gibbsite AlO3H3 (P21/c) | r2SCAN+rVV10 | slope of E_g versus pressure 87.3 meV/GPa | calculated hydrostatic deformation potential of the gap (dE_g/dlnV) -5.40 eV | calculated a_V (lowest direct gap) -5.04 eV | bulk modulus (K) 61.9 GPa; vs measured: AlO3H3 (phase not stated): bulk modulus 49 GPa
RbZn4P3 (rubidium zinc phosphide) (P4/mmm) | DFT (r2SCAN) | slope of E_g versus pressure 15.4 meV/GPa | calculated hydrostatic deformation potential of the gap (dE_g/dlnV) -0.64 eV | calculated a_V (lowest direct gap) -0.64 eV | bulk modulus (K) 41.4 GPa